Simulation summary

BiGaF6 (R-3), (11-20) surface, ending in F over 2 F, from the bulk band edges by HSE06 -> surface ionization energy 9.51 eV
K6GaBAs4 (C2) by M08-SO -> calculated smallest direct gap 3.048 eV
Sc3ZrO (Pm-3m), neutral vacant Sc site, 40-atom cell, from the pure elements by LDA (remark: doubtful: it includes the strain energy of another functional's geometry) -> formation energy 3.04 eV
RbMgScF6 (Imma) by r2SCAN -> quadrupole coupling size (Mg) 7.54 MHz, highest NQR line (Mg) 2.26 MHz, field gradient Vzz (Sc) 2.71 ×10²¹ V/m², field gradient's asymmetry (Sc) 0.86, quadrupole coupling size (Sc) 14.4 MHz, highest NQR line (Sc) 2.85 MHz
Mn3Ni12Sn (P4/mmm) by r2SCAN -> states at the Fermi level per eV per atom of its element (Mn 3d) 0.20, states at the Fermi level per eV per atom of its element (Ni 3d) 0.54, states at the Fermi level per eV per atom of its element (Sn 5s) 0.046, states at the Fermi level per eV per atom of its element (Sn 5p) 0.25
Cs3Sr2UTe6 (C2/m) by r2SCAN+rVV10 (remark: may be too low, without LO-TO splitting) -> highest phonon frequency 158 cm-1
a-Te-Ge-Se-Sb (36 at.% Ge, 18.3 at.% Se and 5 at.% Sb, balance Te) by a learned potential -> density 5.152 g/cm³, number density 31.460 atoms/nm³, mean coordination 2.879
marcasite-type RuAs2 (Pnnm), at 600 K by r2SCAN -> frequency below which heat is carried in 100 nm grains (50%) 140 cm-1, frequency below which heat is carried in 100 nm grains (90%) 216 cm-1